DFT results

| compound | space group | system | functional | remark | result |
|---|---|---|---|---|---|
| Al4P3As | Amm2 | -4.5% (010) biaxial strain, out-of-plane dimension fixed | PET-OMat-S (machine-learned potential) | - | energy relative to the unstrained structure 56.03 meV/atom; average in-plane stress (tensile positive) -10.05 GPa |
| GaAl3AsSb3 | P3m1 | under uniaxial strain of +1.2% in the [0001] direction | PBEsol+D3(BJ) | - | energy relative to the unstrained structure 1.338 meV/atom; σ (uniaxial, tension positive) 1.326 GPa |
| gamma′-trinickel aluminide | - | under uniaxial strain of +1.6% in the [111] direction | EAM (force field) | - | energy relative to the unstrained structure 2.741 meV/atom; σ (uniaxial, tension positive) 4.957 GPa |
| epsilon-indium monoselenide | P-6m2 | +2.25% shear deformation between [1-100] and [0001] | PET-OMAD-S+D3(BJ) (machine-learned potential) | - | energy relative to the unstrained structure 0.682 meV/atom; shear component of the stress tensor 0.337 GPa |
| Cd4Zn4Se7Te | Pmm2 | +3% shear strain between [001] and [100] | PET-OMat-S (machine-learned potential) | - | energy relative to the unstrained structure 2.014 meV/atom; shear component of the stress tensor 0.795 GPa |
| Ga4B3As7 | R3m | +2% biaxial strain in the (0001) plane, other dimensions held | r²SCAN | - | energy relative to the unstrained structure 9.568 meV/atom; average in-plane stress (tensile positive) 3.899 GPa |
| thallium(I) orthovanadate | Imm2 | under uniaxial strain of +0.75% in the [100] direction | MACE-MPA-0 (machine-learned potential) | - | energy relative to the unstrained structure 0.149 meV/atom; σ (uniaxial, tension positive) 0.287 GPa |
| Zr5Te4 | I4/m | under uniaxial strain of +1% in the [100] direction | CHGNet 0.3.0 (machine-learned potential) | - | energy relative to the unstrained structure 0.227 meV/atom; σ (uniaxial, tension positive) 0.272 GPa |
| Zr2Ni12Si7 | P-3 | -3.6% equibiaxial strain in (11-20) | PET-OMAD-S (machine-learned potential) | - | energy relative to the unstrained structure 27.36 meV/atom; average in-plane stress (tensile positive) -10.90 GPa |
| CaZrPbO5 | P-1 | +2.4% [100] uniaxial strain, lateral dimensions fixed | r²SCAN+rVV10 | - | energy relative to the unstrained structure 5.304 meV/atom; σ (uniaxial, tension positive) 4.942 GPa |
| cubic CsPbCl3 | Pm-3m | +2% uniaxial strain along [110] | r²SCAN | - | energy relative to the unstrained structure 0.724 meV/atom; σ (uniaxial, tension positive) 0.374 GPa |
| Ca2SnTe3 | Immm | +2% uniaxial strain along [010] | GGA-PBEsol | - | energy relative to the unstrained structure 3.799 meV/atom; σ (uniaxial, tension positive) 1.860 GPa |
| KTl2TaO4 | Cm | -1% equibiaxial strain in (001) | SevenNet-0 (machine-learned potential) | - | energy relative to the unstrained structure 0.634 meV/atom; average in-plane stress (tensile positive) -0.465 GPa |
| InAl3P2Sb2 | R3m | +1.5% (0001) biaxial strain, out-of-plane dimension fixed | r²SCAN+D4+SOC | - | energy relative to the unstrained structure 5.641 meV/atom; average in-plane stress (tensile positive) 2.256 GPa |
| TiNbSi4 | C2/m | +3% (001) biaxial strain, out-of-plane dimension fixed | r²SCAN | doubtful | energy relative to the unstrained structure 23.44 meV/atom |
| CdZnSeTe | Pmm2 | +3% biaxial strain in the (001) plane | r²SCAN | - | energy relative to the unstrained structure 7.897 meV/atom; average in-plane stress (tensile positive) 1.523 GPa |
| L12 MnPt3 | Pm-3m | +2% (111) biaxial strain, out-of-plane dimension fixed | MACE-MPA-0 (machine-learned potential) | - | energy relative to the unstrained structure 18.91 meV/atom; average in-plane stress (tensile positive) 9.294 GPa |
| Ba2Pd2SiGe5 | Amm2 | +3.6% shear strain between [010] and [100] | optB88-vdW | doubtful | energy relative to the unstrained structure 1.872 meV/atom |
| In5GaAlN7 | R3m | -1.5% uniaxial strain along [0001], other dimensions held | GGA-PBEsol | - | energy relative to the unstrained structure 3.409 meV/atom; σ (uniaxial, tension positive) -6.076 GPa |
| Ba2BiTaO6 | C2/m | +2% biaxial strain in the (100) plane | r²SCAN | - | energy relative to the unstrained structure 10.75 meV/atom; average in-plane stress (tensile positive) 5.270 GPa |
| germanium disulfide | I-42d | under uniaxial strain of +1.2% in the [110] direction | MACE-MPA-0 (machine-learned potential) | - | energy relative to the unstrained structure 0.240 meV/atom; σ (uniaxial, tension positive) 0.251 GPa |
| Cu3N | Pm-3m | -1.5% uniaxial strain along [111] | AM05 | - | energy relative to the unstrained structure 0.508 meV/atom; σ (uniaxial, tension positive) -0.767 GPa |
| Zr2PtS6 | P-31m | +2% (0001) biaxial strain, out-of-plane dimension fixed | DFT-LDA | - | energy relative to the unstrained structure 6.348 meV/atom; average in-plane stress (tensile positive) 2.522 GPa |
| Ta2Co2Al | P4/mbm | +3% (001) biaxial strain, out-of-plane dimension fixed | GGA-PBEsol | doubtful | energy relative to the unstrained structure 33.63 meV/atom |